{"compound": "C10H8ClCuN2S", "space_group": "P-1", "method": "r2SCAN and r2SCAN+rVV10", "highest polar longitudinal frequency [cm-1]": 3227}
{"compound": "monoclinic strontium metaniobate", "method": "r²SCAN", "highest polar longitudinal frequency [cm-1]": 876}
{"compound": "K4Nb2Si8O23", "space_group": "P-1", "method": "r²SCAN", "highest polar longitudinal frequency [cm-1]": 1209}
{"compound": "BAsO3", "space_group": "P2_1/c", "method": "r2SCAN and r2SCAN+rVV10", "highest polar longitudinal frequency [cm-1]": 1414}
{"compound": "molybdenum(III) bromide (MoBr3)", "space_group": "P6_3/mcm", "method": "r2SCAN+U+rVV10 and HSE06", "highest polar longitudinal frequency [cm-1]": 263}
{"compound": "yttrium triiodide (YI3)", "space_group": "R-3", "method": "r2SCAN and r2SCAN+rVV10", "highest polar longitudinal frequency [cm-1]": 209}
{"compound": "PtNa2Se2", "space_group": "Cmc2_1", "method": "r²SCAN", "highest polar longitudinal frequency [cm-1]": 234}
{"compound": "MnSbSe2I", "space_group": "C2/m", "method": "r2SCAN+rVV10 and HSE06", "highest polar longitudinal frequency [cm-1]": 231}
{"compound": "TiZrBa2N4", "space_group": "P4mm", "method": "r²SCAN", "highest polar longitudinal frequency [cm-1]": 820}
{"compound": "Ag2In2SeS3", "space_group": "C2", "method": "r2SCAN and r2SCAN+rVV10", "highest polar longitudinal frequency [cm-1]": 342}
{"compound": "SrCu2O2", "space_group": "I41/amd", "method": "r²SCAN", "highest polar longitudinal frequency [cm-1]": 653}
{"compound": "Ag3PdF6", "space_group": "P21/c", "method": "r2SCAN and HSE06", "highest polar longitudinal frequency [cm-1]": 533}
{"compound": "Ni2CuAsO6", "space_group": "R3", "method": "r2SCAN+U and HSE06", "highest polar longitudinal frequency [cm-1]": 699}
{"compound": "Al2SnB2O6F2", "space_group": "I4_1/amd", "method": "r²SCAN", "highest polar longitudinal frequency [cm-1]": 1428}
{"compound": "Al10PtBa3O20", "space_group": "C2/m", "method": "r²SCAN", "highest polar longitudinal frequency [cm-1]": 986}
{"compound": "olivine-type ScLiSiO4", "method": "r²SCAN", "highest polar longitudinal frequency [cm-1]": 1085}